First-principles data

compound	symmetry	functional	result
CsGdCr2O8	P-3m1	r2SCAN	number of electrons in occupied 3d states per Cr atom 3.9; occupied Cr 3d band centre relative to the VBM -3.43 eV; number of electrons in occupied 2p states per O atom 4.7; occupied O 2p band centre relative to the VBM -1.82 eV
Ge3AsP2	C2/m	r2SCAN+rVV10	electron effective mass 0.43 mₑ
P-43m Cu3TaS4(100) on P4mm BaTiO3(100)	-	r2SCAN+rVV10	shortest nearest-neighbor distance across the interface 1.99 angstrom; interfacial dipole energy -1.04 eV
SrHgO2	R-3m	r2SCAN	ratio of bulk modulus to shear modulus 4.56; longitudinal speed of sound 3.52 km s⁻¹; transverse speed of sound 1.45 km s⁻¹; average sound speed v_avg 1.64 km s⁻¹; Debye temperature θD 179 K; minimum lattice thermal conductivity 0.48 W m-1 K-1